Simulation summary

YSc₃Rh₄ (R3̄m, #166) by DFT (r2SCAN) → interband ε2 (3 eV) 6.4, interband ε2 (5 eV) 12
FrNiCl₃ (P6₃/mmc, #194) by r2SCAN+U+rVV10 → net moment 0.00 μB per atom
Pm-3m ScPt3(100) on R-3m KLaS2(10-14) by r2SCAN+rVV10 (remark: this method failed a lab check: work of separation) → work of separation 1.32 J/m²
hexagonal GaN, F in an interstitial position next to a Ga monovacancy (Fᵢ–V_Ga) by hybrid DFT (HSE06) (remark: v_Ga–F_i(0) can rearrange into a lower defect; v_Ga–F_i can rearrange into a lower defect; F_i can rearrange into a lower defect) → binding energy (positive if they attract) (v_Ga(+1) + F_i(-1) → v_Ga–F_i(0)) 2.93 eV